We ran r2SCAN on Zr6As2N [C2/m, #12] and found that its average QTAIM atomic volume of Zr is 17.8 Å^3, its average QTAIM atomic volume of As is 24.1 Å^3 and its average QTAIM atomic volume of N is 12.5 Å^3.
When Mg2PdCuGa4 intermetallic [Amm2, #38] is calculated with r2SCAN, the spectral reflectance R(λ) at 450 nm is 64 %, the spectral reflectance R(λ) at 550 nm is 61 %, the spectral reflectance R(λ) at 633 nm is 61 % and the spectral reflectance R(λ) at 650 nm is 62 %.
We ran r2SCAN on yttrium zirconium phosphide (Y3ZrP4) [Cmmm, #65] and found that its elastic constant C11 is 193 GPa, its elastic constant C12 is 33.2 GPa, its elastic constant C13 is 81.2 GPa, its elastic constant C22 is 245 GPa, its elastic constant C23 is 32.2 GPa and its elastic constant C33 is 192 GPa.
When Mn3FePd4 [Cmmm] is calculated with r2SCAN, the volumetric mass density is 9.23 g/cm³, the formation energy with respect to competing phases is 60 meV/atom, the cohesive energy (E_coh) is 4.24 eV per atom and the Fermi-level density of states is 0.24 per eV per atom.
When ytterbium actinium sulfide (YbAcS3) [Cmcm, #63] is calculated with r2SCAN shifted to the HSE06 gap, the long-wavelength index of refraction is 2.71, the ε∞ is 7.36, the refractive index at 589 nm is 3.21, the static electronic birefringence is 0.064, the 589 nm birefringence is 1.032 and the E_onset (direct absorption, α = 1/μm) is 1.84 eV.
When calcium tungsten oxide (CaWO4) [I41/a, #88] is calculated with r2SCAN, the bulk modulus is 84 GPa. In the lab, it shows a bulk modulus of 77.28 GPa (tetragonal, 295 K, adiabatic, Hill average of single-crystal elastic constants).
We ran MACE-MPA-0 (machine-learned potential) on lithium hafnium oxide (LiHf3O6) [Cm, #8] and found that its V/N is 12.4 Å³/atom.
We ran r2SCAN+rVV10 on Ag2In2SeS3 [C2] and found that its m*_DOS (electrons) is 0.12 m0, its Nc at 300 K is 1e+18 cm⁻³, its CB1–CB2 separation is 2.14 eV, its hole effective mass mp* is 0.68 m0, its density of states effective mass of holes is 0.78 m0 and its effective valence band density of states (300 K) is 1.7e+19 cm⁻³.
We ran r2SCAN on ErSF [P4/nmm, #129] (remark: 4f levels left out) and found that its energy above the convex hull is 0.0 meV/atom and its volumetric mass density is 7.74 g/cm³. In the lab, ErSF (P4/nmm) shows a density of 7.63 g/cm³ (tetragonal PbFCl type, X-ray density).
We ran r2SCAN+rVV10 on FePd7 intermetallic [I4/mmm, #139] and found that its V/N is 14.5 Å³/atom.
When a chemically disordered alloy of GdxEr1−xPdSi (x = 0.25) [Pmmn, #59] is calculated with r2SCAN, the formation energy per atom is -1.05 eV per atom.
When barium zirconium oxide (BaZr2O5) [C2/m, #12] is calculated with r2SCAN, the ε∞ is 4.10, the refraction index is 2.02, the Δn is 0.038, the sub-bandgap reflectance is 0.115, the αel is 14.8 Å³ per formula unit and the maximum polar LO phonon wavenumber is 803 cm^-1.
When SiS [Cmc21, #36] ((010)-plane biaxial strain: +2%) is calculated with rVV10, the softest optical mode frequency at q = 0 (negative if unstable) is 20.65 cm^-1.
We ran r2SCAN on nickel iron sulfide (NiFeS4) [P21/c, #14] (T = 600 K) and found that its single-grain lattice thermal conductivity κl (a axis, 100 nm grain) is 6.2 W m-1 K-1, its lattice thermal conductivity along the b axis within a single 100 nm grain is 6.5 W m-1 K-1 and its lattice contribution to the thermal conductivity along c within one grain of size 100 nm is 6.4 W m-1 K-1.
When TiAg2I6O18 [R-3, #148] is calculated with r2SCAN (remark: without LO-TO splitting), the highest-frequency Γ mode without LO–TO splitting is 809 cm^-1.
We ran r2SCAN on iron aluminum boride (Fe10AlB3) [Fm-3m, #225] and found that its magnetic polarization J is 1.81 T and its spin polarisation at the Fermi level is -30 %.
We ran r2SCAN on sodium yttrium sulfide (NaYS2) [R-3m, #166] (T = 600 K) and found that its lattice heat conductivity is 2.2 W m-1 K-1, its phonon thermal conductivity of the isotopically pure crystal is 2.2 W m-1 K-1, its lattice thermal conductivity of a polycrystal with 100 nm grains is 1.9 W m-1 K-1, its thermal diffusivity of the lattice is 1.2 mm²/s, its volumetric heat capacity at constant volume is 1.79 MJ/(m³ K) and its heat-capacity-weighted anharmonic linewidth (% of frequency) is 4.3.
We ran LC-ωPBE on sodium cadmium lead oxide (Na2CdPbO4) [P2/m, #10] and found that its computed width of the largest electronic gap close to EF is 7.053 eV and its computed energy gap between occupied and unoccupied states is 7.053 eV.
We ran r2SCAN on Nb3GaN [Cmcm] and found that its shortest Nb–N bond length is 2.14 Å and its shortest Nb–Ga bond length is 2.66 Å.
When molybdenum sulfide (Mo2S3) [P21/m, #11] is calculated with r2SCAN+rVV10, the lattice parameter along the a axis is 6.107 Å, the cell length b is 3.196 Å, the unit cell dimension c is 8.648 Å and the angle between the a and c axes is 102.53 deg.
When francium americium fluoride (Fr3AmF8) [I4/mmm, #139] is calculated with r2SCAN, the formation energy per atom is -3.06 eV per atom.
When γ-TeO2 [P212121] is calculated with r2SCAN, the computed bandgap is 3.48 eV. In experiments on TeO2 (amorphous), the optical gap is 3.44 eV.
When the (01-12) face of Ti3Bi2 intermetallic [R-3m, #166] (outermost layer Bi, subsurface Ti) is calculated with r2SCAN, the outward displacement of the outermost Bi atoms relative to the slab centre is 0.08 Å.
We ran r2SCAN on sodium barium copper oxide (NaBaCuO2) [P2/c, #13] and found that its energy above the convex hull is 35 meV/atom, its cohesive energy (E_coh) is 4.27 eV per atom and its volumetric mass density is 5.06 g/cm³.